Simulation summary

o-Fe$_7$C$_3$ in Pnma, orthorhombic by optB88-vdW -> elastic stiffness coefficient c$_{33}$ 412 GPa, elastic stiffness coefficient c$_{44}$ 107 GPa, elastic stiffness coefficient c$_{66}$ 55.1 GPa
Bi$_2$Se$_3$ monolayer/HfTe$_2$ interface by r2SCAN+rVV10 -> work of separation without relaxation 0.238 J/m2, height of the monolayer above the substrate surface 3.463 Å, WF of the contact 4.871 eV, vacuum level change (sheet-covered minus bare surface) 0.094 eV
alpha-Hf$_2$O(PO$_4$)$_2$ by r2SCAN -> elastic constant C$_{44}$ 34.7 GPa, elastic constant C$_{55}$ 64.4 GPa, elastic constant C$_{66}$ 36.9 GPa, elastic constant C$_{15}$ 21.9 GPa, elastic constant C$_{25}$ -8.6 GPa, elastic constant C$_{35}$ 40.7 GPa
Ba$_2$Au$_7$Zn in P$\bar{4}$m2, tetragonal by r2SCAN -> Ba 5p orbital occupancy per atom 6.0, occupied Ba 5p band centre relative to E$_F$ -13.80 eV, Au 5d orbital occupancy per atom 9.8, occupied Au 5d band centre relative to E$_F$ -4.33 eV, Zn 3d orbital occupancy per atom 10, occupied Zn 3d band centre relative to E$_F$ -7.52 eV
Ni$_7$O$_8$ in Fm$\bar{3}$m, cubic, temperature: 300 by r2SCAN+U -> four-phonon scattering fraction for heat-carrying modes at 300 K from the Boltzmann transport equation with r2SCAN+U 3.6 %, Λ$_{50}$ (r2SCAN+U phonon BTE, 300 K) 103.7 nm
SiO$_2$(110) [I$\bar{4}$2d]/cubic HfO$_2$(110) stack, lattice match 2 by r2SCAN+rVV10 with HSE06 band edges -> hole barrier from SiO$_2$ into HfO$_2$ -1.45 eV, electron barrier from HfO$_2$ into SiO$_2$ 0.944 eV
In$_3$AlP$_2$As$_2$ in Cmm2, orthorhombic by PET-OMat-S (machine-learned potential) -> atomic volume 26.4 Å³ per atom
In$_3$Ga$_2$P$_3$As$_2$ in Imm2, orthorhombic, +2% biaxial strain in the (001) plane by r2SCAN -> wavenumber of the lowest-lying optical phonon at the Brillouin zone centre (negative if imaginary) 52.90 1/cm
Ca$_2$Ni$_2$P in C2/c, monoclinic by r2SCAN -> average interband ε₂ between 800 and 2500 nm 24
LaSc4Pd5 in P4/mmm, pair: La Sc by a learned potential, in random cells that it relaxed and DFT didn't -> E$_{ord}$ (MLIP energies, cells relaxed with the MLIP and not DFT) 33 meV/atom
V5S4 in I4/m by r2SCAN -> normalized volume derivative of the magnetic moment, (V/M)(dM/dV) 3.98, K 54.0 GPa
orthorhombic CrB by r2SCAN -> formation enthalpy -0.42 eV per atom [expt.: formation enthalpy = -75.4 kJ/mol, or -0.391 eV/atom (orthorhombic)]
V$_4$Zn$_5$ in I4/mmm, tetragonal by r2SCAN -> shear modulus μ 59 GPa, tensile modulus 150 GPa
Ba$_2$Au$_4$AlSn$_3$ in P$\bar{4}$m2, tetragonal by r2SCAN -> Fermi-level DOS projected onto Ba 5d orbitals (per eV per Ba atom) 0.50, Fermi-level DOS projected onto Au 5d orbitals (per eV per Au atom) 0.10, Fermi-level DOS projected onto Al 3p orbitals (per eV per Al atom) 0.49, Fermi-level DOS projected onto Sn 5s orbitals (per eV per Sn atom) 0.049, Fermi-level DOS projected onto Sn 5p orbitals (per eV per Sn atom) 0.50
YGe$_2$ in Cmmm, orthorhombic, at 300 K by r2SCAN (remark: metallic, and in good metals electrons carry most of the heat; the lattice part leaves out scattering by electrons, so may be too high) -> κ$_e$ (Wiedemann–Franz, 300 K) 13 W/(m·K), intragranular κ$_{lat}$ along the a axis (grain size 100 nm) 1.5 W/(m·K), κ$_L$ along b in a single 100 nm grain 0.61 W/(m·K), lattice thermal conductivity along the c axis within a single 100 nm grain 1.9 W/(m·K)
AgAuSe in P2$_1$, monoclinic, at 300 K by r2SCAN+rVV10 -> cubic anharmonic force as a percentage of the harmonic force at classical thermal displacements 25, percentage of the inverse lifetime of heat-carrying phonons due to four-phonon collisions 23, off-diagonal contribution to lattice thermal conductivity in percent 18